Simulation summary

formula & space group & theory & remark & result \\
\hline
PdCoO2 delafossite & - & WC & - & unit cell volume (hexagonal axes) 121.8 Å³; number of atoms in the cell 12; volume per atom 10.15 Å³ \\
ScAsSe2Te & R3m & PBE+D3(BJ) & - & volume of the unit cell (hexagonal axes, 15 atoms) 360.3 Å³ \\
IrPdCuAl & F-43m & GAM & - & unit cell volume 221.0 Å³; number of atoms in the cell 16; volume per atom 13.81 Å³ \\
Au8In2Sb & C2/m & PET-MAD-S 1.6 (machine-learned potential) & - & unit cell volume 443.6 Å³; number of formula units Z 2 \\
MgTeO4 & P21/c & r2SCAN+rVV10 & - & unit-cell volume (12 atoms) 132.6 Å³ \\
CH4N2Se & P-421m & HSE06+D3 & - & unit cell volume (16 atoms) 222.1 Å³ \\
Mn3IrC & P-4m2 & DFT (PBE) & - & unit cell volume (Z = 1) 57.09 Å³; volume per atom 11.42 Å³ \\
AgIBr2 & C2/m & HSE06 hybrid DFT & - & cell volume V (8 atoms) 272.1 Å³; volume per atom 34.01 Å³ \\
Cu2SbSn & Cmmm & PET-OMat-S (machine-learned potential) & doubtful: it relaxed to a cell whose proportions differ from the given one's by over 8% & cell volume V 153.6 Å³; number of formula units Z 2 \\
CuMgScS3 & P21/m & r2SCAN meta-GGA & - & volume of the conventional unit cell 214.8 Å³; number of atoms in the cell 12 \\
La3Ag4Al4 & Immm & r2SCAN meta-GGA & - & conventional cell volume (Z = 2) 519.9 Å³ \\
GeZrO3 & Amm2 & DFT (PBEsol) & - & volume of the unit cell (Z = 2) 141.7 Å³; volume per atom 14.17 Å³ \\